Computed values

Fe2PtNi (Pmmm, #47) by PET-OMat-S (machine-learned potential) -> volume of the conventional unit cell (4 atoms) 50.66 Å³
TiV2C2 (R-3m, #166) by PET-OMAD-S (machine-learned potential) -> volume of the conventional unit cell (hexagonal axes, 15 atoms) 154.9 Å³
Si3H3OBr7·H2O (P1) by r2SCAN+D4 -> volume of the conventional unit cell 408.9 Å³, number of atoms in the cell 17
mercury telluride (F-43m, #216) by PBE+D3(BJ) -> volume of the conventional unit cell 284.7 Å³, number of atoms in the cell 8, volume per atom 35.59 Å³
MnNi2Zn2 (P4/m) by r2SCAN -> volume of the conventional unit cell 120.9 Å³, number of atoms in the cell 10, volume per atom 12.09 Å³
Mn2ReO6 (P4_2/mnm, #136) by r2SCAN -> volume of the conventional unit cell (Z = 2) 187.2 Å³
HfPd6Sn (P4/mmm, #123) by PET-OMat-S (machine-learned potential) -> volume of the conventional unit cell (Z = 1) 130.3 Å³
Mo2TiSe3Te3 (Cm, #8) by r2SCAN+rVV10 -> volume of the conventional unit cell 429.3 Å³, number of formula units Z 2
Ca3Hf3Cd2C2 (P-4m2, #115) by PBEsol -> volume of the conventional unit cell 206.8 Å³, number of atoms in the cell 10, volume per atom 20.68 Å³
Nb2SnReSe8 (Cm, #8) by rev-vdW-DF2 -> volume of the conventional unit cell 541.6 Å³, number of formula units Z 2, volume per atom 22.57 Å³
Cr3RuO6(OH)2 (C2/m, #12) by r2SCAN -> volume of the conventional unit cell 245.3 Å³, number of formula units Z 2
Ta2Cd (Fmmm) by PET-MAD-S 1.6 (machine-learned potential) -> volume of the conventional unit cell 222.5 Å³, number of formula units Z 4, volume per atom 18.54 Å³
Nb4Mo3Pt (Pmmm, #47) by r2SCAN+SOC -> volume of the conventional unit cell (Z = 1) 133.5 Å³
KLiTa2O6 (R3) by CHGNet 0.3.0 (machine-learned potential) -> volume of the conventional unit cell (hexagonal axes, 30 atoms) 386.6 Å³, volume per atom 12.89 Å³
MoPt (P4/mmm, #123) by r2SCAN+rVV10 -> volume of the conventional unit cell 30.20 Å³, number of atoms in the cell 2
ZrNiBi (F-43m, #216) by PBEsol -> volume of the conventional unit cell (12 atoms) 237.7 Å³, volume per atom 19.81 Å³